Calculated properties

* barite-type rubidium perchlorate: r²SCAN position of the strongest infrared absorption band 1080 cm-1, intensity of the strongest infrared line 638 km/mol, total integrated IR intensity 2069 km/mol, highest LO frequency of the IR-active modes 1194 cm-1
* Nb3TaVN5 (Cm, #8): rev-vdW-DF2 mean density of states in a window of roughly ±0.4 eV centred on EF 0.184 states/eV per atom
* Zr3Ni8Ga (R3m, #160): r²SCAN resistivity–mean free path product along the worst axis 18.4 ×10⁻¹⁶ Ω m², transport spin polarization Pt 23 %
* wurtzite gallium mononitride (P6_3mc, #186), vacancy–calcium defect pair (Va(Ga)–Ca(Ga)): HSE06 (remark: Ca_Ga–v_Ga can rearrange into a lower defect) total magnetization for charge state q = -3 1 μB
* La6GeSe2S3 (C2/m, #12): r2SCAN+rVV10 average volume per atom 27.1 Å³/atom
* monoclinic strontium aluminosilicate (C2/c, #15), temp. 600 K: r²SCAN median free path of the heat carriers 0.68 nm, median group speed of heat-conducting phonon modes 1.9 km/s, median relaxation time of heat-carrying phonons 0.40 ps
* ordered GeSe0.75S0.25 (P-1, #2): r2SCAN+rVV10 vibrational free energy at 50 K 26 meV/atom, vibrational free energy at 100 K 21 meV/atom, vibrational free energy at 200 K -2 meV/atom, vibrational free energy at 298 K -36 meV/atom, vibrational free energy at 600 K -184 meV/atom, vibrational free energy at 1000 K -440 meV/atom
* Al4NP2As (Pmm2, #25): HSE06 (remark: doubtful) theoretical bandgap 0.33 eV
* Ba2LaCu2CoO7 (Pmmm): r2SCAN+U average Bader charge of Ba 1.57 e, average Bader charge of La 2.12 e, average Bader charge of Cu 1.10 e, average Bader charge of Co 1.32 e, average Bader charge of O -1.25 e
* cubic monocalcium silicate perovskite (Pm-3m, #221): r²SCAN crystallographic density Dx 4.24 g/cc, E_hull (compound itself excluded from the hull) 195 meV/atom, atomisation energy per atom 6.14 eV atom⁻¹; vs measured: density = 4.23 g/cm³ (perovskite, 298 K)
* NaLaBe2H8 (P-3): r²SCAN average Bader charge of Na 0.87 e, average Bader charge of La 1.98 e, average Bader charge of Be 1.62 e, average Bader charge of H -0.76 e
* monoclinic SrAl4O7 (110)/cubic MgSe (100) heterojunction: r2SCAN+rVV10 with HSE06 band edges valence band discontinuity ΔEv (positive if higher in SrAl4O7) -2.39 eV, conduction band discontinuity ΔEc (positive if higher in SrAl4O7) 0.667 eV
* Ir2ZnGa (I4/mmm): HSE06 mean density of states in a window of roughly ±0.4 eV centred on EF 0.194 states/eV per atom
* Cu4NiS4 (I-42m, #121): r²SCAN magnitude of the S quadrupole coupling constant 7.55 MHz, highest nuclear quadrupole resonance frequency of sulfur 3.79 MHz
* ScTc2O8Cl (P-3m1, #164): r²SCAN ab-plane hole mass 5.5 m_0, mh* (∥ c) 27 m_0
* Rb2Li2CeS4 (C2/m, #12): r2SCAN+rVV10 formation energy -1.74 eV atom⁻¹